DFT-r2SCAN run on MgGa3 (space group I4/mmm) finished: shear modulus = 16.6 GPa, Young's modulus = 45.5 GPa, Poisson ratio = 0.37, density = 5.43 g/cm³, hydrostatic bulk modulus = 57.7 GPa, universal anisotropy index = 0.14
DFT-r2SCAN run on BaSr(O2)2 (space group C2/m, no. 12) finished: shear modulus = 25.7 GPa, Young's modulus = 66.9 GPa, Poisson ratio = 0.30, density = 5.13 g/cm³, hydrostatic bulk modulus = 41.6 GPa, universal anisotropy index = 4.8
DFT-r2SCAN run on HfZr3C3N (space group R3m, no. 160) finished: shear modulus = 186 GPa, Young's modulus = 444 GPa, Poisson ratio = 0.19, density = 8.21 g/cm³, hydrostatic bulk modulus = 241 GPa, universal anisotropy index = 0.00
DFT-r2SCAN run on Li2UON2 (space group P4/mmm) finished: shear modulus = 77 GPa, Young's modulus = 195 GPa
DFT-r2SCAN run on Ti4V2In5 (space group P2/m) finished: shear modulus = 55.5 GPa, Young's modulus = 139 GPa, Poisson ratio = 0.25, density = 6.95 g/cm³, hydrostatic bulk modulus = 94.3 GPa, universal anisotropy index = 0.49
DFT-r2SCAN run on Ir2(SO4)3 (space group R-3, no. 148) finished: shear modulus = 40.2 GPa, Young's modulus = 103 GPa, Poisson ratio = 0.28, density = 5.22 g/cm³, hydrostatic bulk modulus = 78.5 GPa, universal anisotropy index = 1.1
DFT-r2SCAN run on Ti3VO6 (space group Cc, no. 9) finished: shear modulus = 79 GPa, Young's modulus = 209 GPa
DFT-r2SCAN run on Ba4MgIn3 (space group P4/mmm, no. 123) finished: shear modulus = 14.5 GPa, Young's modulus = 35.4 GPa, Poisson ratio = 0.22, density = 4.82 g/cm³, hydrostatic bulk modulus = 21.4 GPa, universal anisotropy index = 1.4
r2SCAN+rVV10 run on Na2UO4 (space group P2/m, no. 10) finished: shear modulus = 28 GPa, Young's modulus = 70 GPa
DFT-r2SCAN run on GdWO4Cl (space group C2/m, no. 12) finished: shear modulus = 19.9 GPa, Young's modulus = 54.9 GPa, Poisson ratio = 0.38, density = 5.83 g/cm³, hydrostatic bulk modulus = 73.8 GPa, universal anisotropy index = 8.8
DFT-r2SCAN run on La2RuAu (space group Amm2, no. 38) finished: shear modulus = 21.4 GPa, Young's modulus = 57.9 GPa, Poisson ratio = 0.35, density = 9.30 g/cm³, hydrostatic bulk modulus = 65.4 GPa, universal anisotropy index = 0.47
DFT-r2SCAN run on ZrCr6Ge6 (space group Amm2, no. 38) finished: shear modulus = 87.7 GPa, Young's modulus = 197 GPa, Poisson ratio = 0.12, density = 7.09 g/cm³, hydrostatic bulk modulus = 84.8 GPa, universal anisotropy index = 0.14
DFT-r2SCAN run on Ni5AlP2 (space group Immm, no. 71) finished: shear modulus = 63.0 GPa, Young's modulus = 169 GPa, Poisson ratio = 0.34, density = 6.77 g/cm³, hydrostatic bulk modulus = 181 GPa, universal anisotropy index = 0.82
DFT-r2SCAN run on In2GeSe (space group I-42d, no. 122) finished: shear modulus = 22 GPa, Young's modulus = 57 GPa
DFT-r2SCAN run on La2MgAlN (space group P4/mmm, no. 123) finished: shear modulus = 46.3 GPa, Young's modulus = 114 GPa, Poisson ratio = 0.23, density = 4.90 g/cm³, hydrostatic bulk modulus = 70.5 GPa, universal anisotropy index = 0.61
DFT-r2SCAN run on CuScS2 (space group C2/m, no. 12) finished: shear modulus = 41.5 GPa, Young's modulus = 105 GPa, Poisson ratio = 0.27, density = 3.95 g/cm³, hydrostatic bulk modulus = 75.1 GPa, universal anisotropy index = 0.46
r2SCAN+rVV10 run on TiBi4 (space group P4/mcc, no. 124) finished: shear modulus = 18.6 GPa, Young's modulus = 47.7 GPa, Poisson ratio = 0.28, density = 10.1 g/cm³, hydrostatic bulk modulus = 32.5 GPa, universal anisotropy index = 1.0
DFT-r2SCAN run on Ti4GePN2 (space group P-6m2) finished: shear modulus = 114 GPa, Young's modulus = 285 GPa, Poisson ratio = 0.25, density = 5.38 g/cm³, hydrostatic bulk modulus = 189 GPa, universal anisotropy index = 0.34
DFT-r2SCAN run on LaRh2Zn4 (space group P42/mnm) finished: shear modulus = 25.0 GPa, Young's modulus = 69.7 GPa, Poisson ratio = 0.40, density = 8.48 g/cm³, hydrostatic bulk modulus = 111 GPa, universal anisotropy index = 0.74
r2SCAN+rVV10 run on C9H7FeO4 (space group P-1) finished: shear modulus = 8.2 GPa, Young's modulus = 21.0 GPa, Poisson ratio = 0.28, density = 1.91 g/cm³, hydrostatic bulk modulus = 16.0 GPa, universal anisotropy index = 1.7
DFT-r2SCAN run on Zr5Os2B8 (space group Immm, no. 71) finished: shear modulus = 169.9 GPa, Young's modulus = 413 GPa